DFT results

Ti6C5 (titanium carbide) (C2/m) by r2SCAN → bulk modulus 215 GPa
MgBe3Te4 (magnesium beryllium telluride) (P-43m) by PBEsol → bulk modulus 53 GPa
BaNb2As2 (barium niobium arsenide) (I4/mmm) by r2SCAN → bulk modulus 80 GPa
FeRhAs4 (P2/m) by r2SCAN → bulk modulus 135 GPa
GaRuO4 (P21/c) by r2SCAN+rVV10 → bulk modulus 231 GPa
Ti2Ni2Au (P4/mbm) by SevenNet-l3i5 (machine-learned potential) → bulk modulus 164 GPa
Y2IrPt3Si4 (P-4m2) by r2SCAN → bulk modulus 178 GPa
LiCsBrCl (Cmcm) by r2SCAN+rVV10 → bulk modulus 19 GPa
Ag3Zn4Ga intermetallic (P-6m2) by r2SCAN → bulk modulus 96 GPa
CrRh4 intermetallic (I4/m) by r2SCAN → bulk modulus 236 GPa
TiMoB2 (titanium molybdenum boride) (Pmc2_1) by r2SCAN → bulk modulus 275 GPa
GaZn2SbSe2 (Imm2) by r2SCAN → bulk modulus 58 GPa
Fe6CoNi3 intermetallic (P4mm) by MEAM (force field) → bulk modulus 183 GPa
Zr5C4O (R-3m) by r2SCAN → bulk modulus 219 GPa
YRhO3 (Cmcm) by r2SCAN → bulk modulus 216 GPa
sinhalite (AlMgBO4) by r2SCAN → bulk modulus 180 GPa
BaCoAl6 (P4/mmm) by r2SCAN → bulk modulus 74 GPa
C7H17EuO11 (P-1) by r2SCAN+rVV10 → bulk modulus 31 GPa
ordered Ta0.5Nb0.5Te2 (P1) by r2SCAN+D4 → bulk modulus 38 GPa
MgCoZn intermetallic (Imma) by r2SCAN → bulk modulus 96 GPa
In6WO12 (indium tungsten oxide) (R-3) by r2SCAN → bulk modulus 174 GPa
C3H3O2N4I (P-1) by r2SCAN+rVV10 → bulk modulus 15 GPa
PbHgAg2S2Se2 (Fmm2) by PBEsol → bulk modulus 55 GPa
Ba6RhPtAu2 intermetallic (R3) by r2SCAN → bulk modulus 25 GPa